First-principles data

r2SCAN+rVV10 run on MnMo2Te4 (space group C2/m), (20-1) surface finished: surface semilocal EA = 4.26 eV, surface semilocal ionization energy = 4.68 eV
r2SCAN run on (100) InAl2N3 surface (space group Cmc2_1, #36) finished: surface semilocal EA = 3.06 eV, surface semilocal ionization energy = 5.85 eV
r2SCAN+rVV10 run on (11-1) ordered In0.25Ga0.75BO3 surface (space group C2/c, #15) finished: surface semilocal EA = 4.42 eV, surface semilocal ionization energy = 8.16 eV
r2SCAN+rVV10 run on (10-14) KHoO2 surface (space group R-3m, #166) (remark: 4f levels left out) finished: surface semilocal EA = -0.07 eV, surface semilocal ionization energy = 4.42 eV